Task: estimate the rev-vdW-DF2 result for HfSn3S6Se2 [P3m1, #156].
Answer: volume of the conventional unit cell (Z = 1) 284.5 Å³

Q: What does HSE06 give for Y4AgAl3 [I4/mmm]?
A: The cell volume (Z = 2) is 380.2 Å³.

Q: What does r²SCAN+rVV10 give for BaZnO2 [Cmcm, #63]?
A: The unit cell volume is 244.5 Å³ and the number of formula units Z is 4.

Task: estimate the HSE06 result for β-MnSe.
Answer: volume of the unit cell 211.8 Å³ and number of atoms in the cell 8